Ge9Si2C (P3m1) by MS-PBEl → cell volume (Z = 1) 248.0 Å³
MoReS2Te2 (P3m1) by PBE+D3(BJ) → cell volume 120.2 Å³, number of atoms in the cell 6